According to r2SCAN meta-GGA, triclinic Ca2Ge(PO4)2·2H2O (#2) has a magnitude of e²qQ/h at the Ge site of 18.9 MHz, a position of the highest-frequency peak in the germanium NQR spectrum of 3.02 MHz, a phosphorus electric field gradient (Vzz) of -1.84 ×10²¹ V/m² and an asymmetry parameter of the electric field gradient at P of 0.64.

At the r2SCAN meta-GGA level, Hf2ZrCu4Ge4 (Immm) shows a magnitude of e²qQ/h at the Zr site of 8.49 MHz, a position of the highest-frequency peak in the zirconium NQR spectrum of 2.47 MHz, a copper electric field gradient (Vzz) of -1.36 ×10²¹ V/m², an asymmetry parameter of the electric field gradient at Cu of 0.53, a magnitude of e²qQ/h at the Cu site of 7.24 MHz and a position of the highest-frequency peak in the copper NQR spectrum of 3.79 MHz.

At the r2SCAN meta-GGA level, rhombohedral BaRhZnIn (#160) shows a magnitude of e²qQ/h at the In site of 9.90 MHz and a position of the highest-frequency peak in the indium NQR spectrum of 1.65 MHz.

At the r2SCAN+rVV10 level, NH4(H2O2)F (Pnma) shows a magnitude of e²qQ/h at the O site of 17.5 MHz, a position of the highest-frequency peak in the oxygen NQR spectrum of 4.89 MHz, a fluorine electric field gradient (Vzz) of 2.91 ×10²¹ V/m² and an asymmetry parameter of the electric field gradient at F of 0.38.

According to r2SCAN+U+rVV10, trigonal CsSrMn2Cl8 (#147) has a magnitude of e²qQ/h at the Sr site of 17.6 MHz, a position of the highest-frequency peak in the strontium NQR spectrum of 2.93 MHz, a manganese electric field gradient (Vzz) of 4.25 ×10²¹ V/m², an asymmetry parameter of the electric field gradient at Mn of 0.00, a magnitude of e²qQ/h at the Mn site of 33.9 MHz and a position of the highest-frequency peak in the manganese NQR spectrum of 10.2 MHz.

According to r2SCAN meta-GGA, tetragonal LaSc2Ir2 (#139) has a magnitude of e²qQ/h at the Sc site of 6.67 MHz and a position of the highest-frequency peak in the scandium NQR spectrum of 1.43 MHz.

According to r2SCAN+rVV10, monoclinic Sr2Pd3Bi2 (#12) has a magnitude of e²qQ/h at the Bi site of 444 MHz and a position of the highest-frequency peak in the bismuth NQR spectrum of 71.7 MHz.

According to r2SCAN+rVV10, NaGdTe4 (P4/nbm) has a magnitude of e²qQ/h at the Gd site of 91.4 MHz, a position of the highest-frequency peak in the gadolinium NQR spectrum of 45.7 MHz, a tellurium electric field gradient (Vzz) of 70.8 ×10²¹ V/m² and an asymmetry parameter of the electric field gradient at Te of 0.23.

According to r2SCAN meta-GGA, PdCu5Al2 (Pbam) has a magnitude of e²qQ/h at the Al site of 2.10 MHz and a position of the highest-frequency peak in the aluminum NQR spectrum of 0.599 MHz.

According to r2SCAN meta-GGA, CaCoN (P42/mmc) has a magnitude of e²qQ/h at the Co site of 11.0 MHz, a position of the highest-frequency peak in the cobalt NQR spectrum of 2.30 MHz, a nitrogen electric field gradient (Vzz) of -2.24 ×10²¹ V/m², an asymmetry parameter of the electric field gradient at N of 0.31, a magnitude of e²qQ/h at the N site of 1.11 MHz and a position of the highest-frequency peak in the nitrogen NQR spectrum of 0.916 MHz.

At the r2SCAN meta-GGA level, tetragonal SrNiAs (#109) shows a magnitude of e²qQ/h at the Ni site of 9.10 MHz, a position of the highest-frequency peak in the nickel NQR spectrum of 4.57 MHz, an arsenic electric field gradient (Vzz) of 2.32 ×10²¹ V/m², an asymmetry parameter of the electric field gradient at As of 0.90, a magnitude of e²qQ/h at the As site of 17.5 MHz and a position of the highest-frequency peak in the arsenic NQR spectrum of 9.84 MHz.

According to r2SCAN+rVV10, triclinic ReTcS4 (#2) has a magnitude of e²qQ/h at the Tc site of 9.28 MHz and a position of the highest-frequency peak in the technetium NQR spectrum of 1.51 MHz.

At the r2SCAN+rVV10 level, hexagonal Ba2PdCuSb2 (#187) shows a magnitude of e²qQ/h at the Pd site of 106 MHz, a position of the highest-frequency peak in the palladium NQR spectrum of 31.7 MHz, a copper electric field gradient (Vzz) of 6.58 ×10²¹ V/m², an asymmetry parameter of the electric field gradient at Cu of 0.00, a magnitude of e²qQ/h at the Cu site of 35.0 MHz and a position of the highest-frequency peak in the copper NQR spectrum of 17.5 MHz.

At the r2SCAN+rVV10 level, Ti2SbSe6 (C2/m) shows a magnitude of e²qQ/h at the Sb site of 55.6 MHz and a position of the highest-frequency peak in the antimony NQR spectrum of 16.3 MHz.

At the r2SCAN meta-GGA level, trigonal La2Pd6Ga (#164) shows a magnitude of e²qQ/h at the Pd site of 192 MHz, a position of the highest-frequency peak in the palladium NQR spectrum of 53.8 MHz, a gallium electric field gradient (Vzz) of -6.97 ×10²¹ V/m², an asymmetry parameter of the electric field gradient at Ga of 0.00, a magnitude of e²qQ/h at the Ga site of 28.8 MHz and a position of the highest-frequency peak in the gallium NQR spectrum of 14.4 MHz.

According to r2SCAN meta-GGA, Sr2Mg15In2 (R-3m) has a magnitude of e²qQ/h at the In site of 49.2 MHz and a position of the highest-frequency peak in the indium NQR spectrum of 8.19 MHz.

At the r2SCAN meta-GGA level, tetragonal Sc2Ir5ZnB2 (#127) shows a magnitude of e²qQ/h at the Zn site of 5.79 MHz, a position of the highest-frequency peak in the zinc NQR spectrum of 1.74 MHz, a boron electric field gradient (Vzz) of 0.34 ×10²¹ V/m², a magnitude of e²qQ/h at the B site of 0.336 MHz and a position of the highest-frequency peak in the boron NQR spectrum of 0.168 MHz.

At the r2SCAN meta-GGA level, hexagonal Sr2Pd3Zn6 (#189) shows a magnitude of e²qQ/h at the Pd site of 107 MHz and a position of the highest-frequency peak in the palladium NQR spectrum of 31.8 MHz.

According to r2SCAN meta-GGA, Fe6Ge2B (P-62m) has a magnitude of e²qQ/h at the B site of 0.284 MHz and a position of the highest-frequency peak in the boron NQR spectrum of 0.142 MHz.

At the r2SCAN meta-GGA level, NaRuF5 (C2/c) shows a magnitude of e²qQ/h at the Ru site of 175 MHz and a position of the highest-frequency peak in the ruthenium NQR spectrum of 50.0 MHz.

At the r2SCAN meta-GGA level, hexagonal SrAuGa (#194) shows a magnitude of e²qQ/h at the Ga site of 49.9 MHz and a position of the highest-frequency peak in the gallium NQR spectrum of 25.0 MHz.

According to r2SCAN meta-GGA, cubic NaSrMnH6 (#216) has a magnitude of e²qQ/h at the Sr site of 9.61 MHz, a position of the highest-frequency peak in the strontium NQR spectrum of 1.60 MHz, a manganese electric field gradient (Vzz) of 12.7 ×10²¹ V/m², an asymmetry parameter of the electric field gradient at Mn of 0.00, a magnitude of e²qQ/h at the Mn site of 101 MHz and a position of the highest-frequency peak in the manganese NQR spectrum of 30.4 MHz.

At the r2SCAN+U level, cubic EuCu3Mn4O12 (#204) shows a magnitude of e²qQ/h at the Mn site of 8.85 MHz, a position of the highest-frequency peak in the manganese NQR spectrum of 2.63 MHz, an oxygen electric field gradient (Vzz) of -8.61 ×10²¹ V/m², an asymmetry parameter of the electric field gradient at O of 0.84, a magnitude of e²qQ/h at the O site of 5.33 MHz and a position of the highest-frequency peak in the oxygen NQR spectrum of 1.45 MHz.

At the r2SCAN meta-GGA level, hexagonal Ti5AlGe3 (#193) shows a magnitude of e²qQ/h at the Al site of 1.64 MHz and a position of the highest-frequency peak in the aluminum NQR spectrum of 0.491 MHz.

According to r2SCAN meta-GGA, tetragonal HfAuIn (#139) has a magnitude of e²qQ/h at the In site of 299 MHz and a position of the highest-frequency peak in the indium NQR spectrum of 49.9 MHz.

At the r2SCAN meta-GGA level, tetragonal MgTaCo2 (#123) shows a magnitude of e²qQ/h at the Ta site of 803 MHz, a position of the highest-frequency peak in the tantalum NQR spectrum of 172 MHz, a cobalt electric field gradient (Vzz) of -3.05 ×10²¹ V/m², an asymmetry parameter of the electric field gradient at Co of 0.00, a magnitude of e²qQ/h at the Co site of 30.9 MHz and a position of the highest-frequency peak in the cobalt NQR spectrum of 6.63 MHz.

According to r2SCAN+U, rhombohedral Ba2ScWO6 (#166) has a magnitude of e²qQ/h at the Sc site of 1.15 MHz, a position of the highest-frequency peak in the scandium NQR spectrum of 0.246 MHz, a tungsten electric field gradient (Vzz) of -28.7 ×10²¹ V/m², an asymmetry parameter of the electric field gradient at W of 0.00, an oxygen electric field gradient (Vzz) of 2.30 ×10²¹ V/m² and an asymmetry parameter of the electric field gradient at O of 0.88.

According to r2SCAN+U, trigonal CsCaNpCl6 (#163) has a magnitude of e²qQ/h at the Ca site of 0.266 MHz, a position of the highest-frequency peak in the calcium NQR spectrum of 0.057 MHz, a chlorine electric field gradient (Vzz) of -2.58 ×10²¹ V/m², an asymmetry parameter of the electric field gradient at Cl of 0.69, a magnitude of e²qQ/h at the Cl site of 5.09 MHz and a position of the highest-frequency peak in the chlorine NQR spectrum of 2.74 MHz.

At the r2SCAN+U level, monoclinic K2Cr(CO3)(PO4) (#11) shows a magnitude of e²qQ/h at the Cr site of 9.48 MHz, a position of the highest-frequency peak in the chromium NQR spectrum of 4.86 MHz, a carbon electric field gradient (Vzz) of 2.72 ×10²¹ V/m², an asymmetry parameter of the electric field gradient at C of 0.53, a phosphorus electric field gradient (Vzz) of -1.19 ×10²¹ V/m² and an asymmetry parameter of the electric field gradient at P of 0.79.

According to r2SCAN meta-GGA, Li2BaBe4O6 (P4/ncc) has a magnitude of e²qQ/h at the Ba site of 13.2 MHz, a position of the highest-frequency peak in the barium NQR spectrum of 6.58 MHz, a beryllium electric field gradient (Vzz) of 0.22 ×10²¹ V/m², an asymmetry parameter of the electric field gradient at Be of 0.11, a magnitude of e²qQ/h at the Be site of 0.277 MHz and a position of the highest-frequency peak in the beryllium NQR spectrum of 0.139 MHz.

According to r2SCAN+rVV10, monoclinic CsRb2BiBr6 (#14) has a magnitude of e²qQ/h at the Rb site of 9.04 MHz, a position of the highest-frequency peak in the rubidium NQR spectrum of 4.67 MHz, a bismuth electric field gradient (Vzz) of -5.15 ×10²¹ V/m², an asymmetry parameter of the electric field gradient at Bi of 0.60, a magnitude of e²qQ/h at the Bi site of 52.6 MHz and a position of the highest-frequency peak in the bismuth NQR spectrum of 8.50 MHz.

At the r2SCAN meta-GGA level, RbMoO2(AsO4) (Fddd) shows a magnitude of e²qQ/h at the Mo site of 2.85 MHz, a position of the highest-frequency peak in the molybdenum NQR spectrum of 0.806 MHz, an arsenic electric field gradient (Vzz) of -8.02 ×10²¹ V/m², an asymmetry parameter of the electric field gradient at As of 0.99, a magnitude of e²qQ/h at the As site of 60.3 MHz and a position of the highest-frequency peak in the arsenic NQR spectrum of 34.8 MHz.